formula	space group	functional	result
C6H6N2O4Se	Cc	rVV10	volume of the unit cell (76 atoms) 804.1 Å³; volume per atom 10.58 Å³
ScSi₂V	#31	DFT-PBE	volume of the conventional unit cell (8 atoms) 123.6 Å³; volume per atom 15.45 Å³
InNi₂Ta	#225	DFT-PBEsol	volume of the unit cell (Z = 4) 227.0 Å³
V5Si	Cmmm	SOGGA	unit cell volume 152.5 Å³; number of atoms in the cell 12
Ag₂BaF₈Ir	#10	DFT-PBEsol	cell volume 184.3 Å³; number of atoms in the cell 12
ordered Ga₀.₅Al₀.₅As	#115	GFN1-xTB (tight binding)	cell volume V 182.4 Å³; number of atoms in the cell 8
Ta3V2CN4	P3m1	r2SCAN+SOC	conventional cell volume 100.6 Å³; number of atoms in the cell 10; volume per atom 10.06 Å³
AlHf₂O	#194	PBEsol+U	unit cell volume 120.7 Å³; number of formula units Z 2; volume per atom 15.09 Å³
AlIn₄P₅	#160	PET-OMAD-S (machine-learned potential)	unit-cell volume (hexagonal axes) 730.7 Å³; number of formula units Z 3
Cs₃Fe₄O₇(OH)·H₂O	#1	DFT-PBE	volume of the conventional unit cell (19 atoms) 300.0 Å³
ordered Hg₀.₇₅Zn₀.₂₅Te	#38	Stillinger-Weber (force field)	unit cell volume 516.6 Å³; number of atoms in the cell 16; volume per atom 32.29 Å³
powellite (CaMoO₄)	-	DFT (r2SCAN)	unit-cell volume (Z = 4) 310.9 Å³
CuNb₂Se₁₂Tl₃	#14	LAK	unit cell volume 2134 Å³; number of formula units Z 4
Sr2PBr	R-3m	HSEsol	cell volume (hexagonal axes, 12 atoms) 370.4 Å³
C₈F₁₅N₃Si₆	#143	r2SCAN+rVV10	unit-cell volume 787.8 Å³; number of formula units Z 2
LaPd7Bi2	I4/mmm	DFT (r2SCAN)	unit cell volume (Z = 2) 400.6 Å³
Cd₃Mg	#59	DFT-PBEsol	unit cell volume 164.1 Å³; number of formula units Z 2; volume per atom 20.51 Å³
pyrite-type O₂Pb	-	DFT (r2SCAN)	cell volume V 154.6 Å³; number of formula units Z 4
hexagonal B₂Mg	-	DFT-PBEsol	unit-cell volume (Z = 1) 28.44 Å³
SrCuBi	P63/mmc	DFT-PBEsol	cell volume 160.3 Å³; number of atoms in the cell 6; volume per atom 26.71 Å³
VNbCSi	R3m	PET-OMAD-S (machine-learned potential)	unit cell volume (hexagonal axes, Z = 3) 150.6 Å³
SnGeSe4	C2/m	r2SCAN+D3(BJ)	unit cell volume 295.4 Å³; number of formula units Z 2; volume per atom 24.61 Å³
Fe₂LaO₉RuSr₂	#164	DFT-PBEsol	volume of the conventional unit cell 170.8 Å³; number of formula units Z 1; volume per atom 11.39 Å³
La2NiO4	P42/ncm	DFT (r2SCAN)	volume of the conventional unit cell (28 atoms) 379.4 Å³
CGe₃	#156	DFT (LDA)	conventional cell volume 66.40 Å³; number of atoms in the cell 4; volume per atom 16.60 Å³
B₃CSc	#65	DFT (r2SCAN)	unit cell volume 195.6 Å³; number of formula units Z 4
BaHgSn	#194	r2SCAN+rVV10	conventional cell volume 200.2 Å³; number of atoms in the cell 6
Ga₄In₄N₁₂ScY₃	#156	PET-MAD-S 1.6 (machine-learned potential)	unit cell volume (Z = 1) 284.6 Å³; volume per atom 11.86 Å³
rock-salt ScN	Fm-3m	DFT (r2SCAN)	cell volume V 91.74 Å³; number of atoms in the cell 8
ordered Cd₀.₅Hg₀.₅Te	#31	PBEsol+D3	unit cell volume (8 atoms) 268.8 Å³
GaInPSb	#160	DFT (r2SCAN)	unit cell volume (hexagonal axes, 24 atoms) 657.2 Å³
La₃OSn	#221	BLYP	volume of the conventional unit cell 138.7 Å³; number of formula units Z 1; volume per atom 27.73 Å³